DFT results

When the AlN(10-10) (P6_3mc)/SiO2(10-10) (P3_221) heterojunction, lattice match 2 is calculated with r2SCAN+rVV10 with HSE06 band edges, the valence offset (film less substrate) is 1.92 eV and the conduction offset (film less substrate) is -0.296 eV.

When EuCa3N2I2 (Pm) is calculated with r2SCAN meta-GGA, the electrons per atom (filled shells, Eu 5d) is 1.3, the band centre from the valence band top (filled shells, Eu 5d) is -3.28 eV, the electrons per atom (filled shells, Eu 4f) is 6.9, the band centre from the valence band top (filled shells, Eu 4f) is -0.14 eV, the electrons per atom (filled shells, N 2p) is 4.6 and the band centre from the valence band top (filled shells, N 2p) is -2.62 eV.